compound & symmetry & functional & result \\
\hline
Co2Cu intermetallic & P2/m, monoclinic & EAM (force field) & volume of the unit cell (Z = 2) 68.05 Å³; volume per atom 11.34 Å³ \\
PtOF2 & Pca21, orthorhombic & HSE06+D3 & unit cell volume 183.8 Å³; number of formula units Z 4; volume per atom 11.49 Å³ \\
Mo2WGeSi5 & Cm, monoclinic & MACE-MPA-0 (machine-learned potential) & volume of the conventional unit cell 248.7 Å³; number of formula units Z 2 \\
SrInN & P4/nmm & r2SCAN meta-GGA & conventional cell volume (6 atoms) 125.4 Å³ \\
Rb2NaAu2 intermetallic & Immm, orthorhombic & r2SCAN meta-GGA & unit-cell volume (10 atoms) 361.6 Å³; volume per atom 36.16 Å³ \\
rocksalt InAs & Fm-3m, cubic & SevenNet-0 (machine-learned potential) & unit cell volume 190.5 Å³; number of formula units Z 4 \\
cristobalite-type BPO4 & I-4 & r2SCAN meta-GGA & cell volume V (Z = 2) 125.9 Å³ \\
tantalum niobium nitride (TaNbN2) & Pc, monoclinic & MACE-MPA-0 (machine-learned potential) & conventional cell volume 87.51 Å³; number of atoms in the cell 8 \\